{"compound": "Hf2IrIn", "space_group": "P4/mmm, #123", "system": "iridium-193 Mössbauer spectra", "method": "r2SCAN meta-GGA", "isomer shift against Ir metal (Ir) [mm/s]": 1.03}
{"compound": "Ca3Ir2Ga3", "space_group": "Pnma, #62", "system": "iridium-193 Mössbauer spectra", "method": "r2SCAN meta-GGA", "isomer shift against Ir metal (Ir) [mm/s]": 0.79}
{"compound": "Zr3Ir4Ge2Si2", "space_group": "Immm", "system": "193Ir Mössbauer spectrum", "method": "r2SCAN meta-GGA", "isomer shift against Ir metal (Ir) [mm/s]": -0.26}
{"compound": "SrIrSn3", "space_group": "I4mm", "system": "193Ir Mössbauer spectrum", "method": "r2SCAN meta-GGA", "isomer shift against Ir metal (Ir) [mm/s]": -0.35}
{"compound": "iridium pentafluoride (IrF5)", "space_group": "C2/c, #15", "system": "iridium-193 Mössbauer spectra", "method": "r2SCAN+rVV10", "isomer shift against Ir metal (Ir) [mm/s]": -0.75}
{"compound": "MoRh2Ir", "space_group": "Ama2", "system": "193Ir Mössbauer spectrum", "method": "r2SCAN meta-GGA", "isomer shift against Ir metal (Ir) [mm/s]": 0.92}
{"compound": "Rh3Ir3Pt", "space_group": "R-3", "system": "193Ir Mössbauer spectrum", "method": "r2SCAN meta-GGA", "isomer shift against Ir metal (Ir) [mm/s]": 0.24}
{"compound": "BaMgIr", "space_group": "P4/nmm", "system": "193Ir Mössbauer spectrum", "method": "r2SCAN meta-GGA", "isomer shift against Ir metal (Ir) [mm/s]": 1.77}
{"compound": "La5RhIr2", "space_group": "Cmcm", "system": "193Ir Mössbauer spectrum", "method": "r2SCAN meta-GGA", "isomer shift against Ir metal (Ir) [mm/s]": 3.66}
{"compound": "Zr2IrPdCu2Al2", "space_group": "P-4m2, #115", "system": "iridium-193 Mössbauer spectra", "method": "r2SCAN meta-GGA", "isomer shift against Ir metal (Ir) [mm/s]": 1.31}
{"compound": "SrIrGa2", "space_group": "Pmmn", "system": "193Ir Mössbauer spectrum", "method": "r2SCAN meta-GGA", "isomer shift against Ir metal (Ir) [mm/s]": 0.41}
{"compound": "Y3IrAgAuIn3", "space_group": "P-6, #174", "system": "iridium-193 Mössbauer spectra", "method": "r2SCAN meta-GGA", "isomer shift against Ir metal (Ir) [mm/s]": 1.17}